PBEsol predicts that tetragonal MgHgZn2Te4 [#121] has a cell volume (16 atoms) of 493.5 Å³ and a volume per atom of 30.84 Å³.
HSE06+D3(BJ) predicts that triclinic Sn3STe2Se3 [#1] has a conventional cell volume (Z = 1) of 235.0 Å³ and a volume per atom of 26.11 Å³.
PET-OMat-S (machine-learned potential) gives NaGeI3 [Pm-3m] a volume of the unit cell (Z = 1) of 208.2 Å³.
r²SCAN gives orthorhombic Lu2Fe2Ga [#71] a cell volume V (Z = 2) of 183.0 Å³.
r2SCAN+rVV10 predicts that orthorhombic Li5CuAs2 [#59] has a unit cell volume (16 atoms) of 242.4 Å³ and a volume per atom of 15.15 Å³.
r2SCAN+SOC gives ZrAu2CuZn2 [C2/m] a unit cell volume (Z = 2) of 196.0 Å³.
r2SCAN+U gives Ag2TiF7 [P21] a unit cell volume (Z = 2) of 279.2 Å³.
PBEsol gives AgCuIn2Te2S2 [Fmm2] a cell volume of 846.7 Å³ and a number of atoms in the cell of 32.
r²SCAN predicts that Ni4PdAl3 [P4/mmm] has a unit-cell volume of 95.67 Å³ and a number of formula units Z of 1.
PBEsol gives Si5GeP8 [Pm] a unit cell volume of 277.7 Å³, a number of formula units Z of 1 and a volume per atom of 19.83 Å³.
PET-MAD-S 1.6 (machine-learned potential) predicts that tetragonal LaNi2P2 [#139] (remark: doubtful: it relaxed to a cell whose proportions differ from the given one's by over 8%) has a volume of the unit cell (Z = 2) of 157.7 Å³ and a volume per atom of 15.77 Å³.
r²SCAN gives ZrFeBi [F-43m] a unit-cell volume (12 atoms) of 251.2 Å³ and a volume per atom of 20.93 Å³.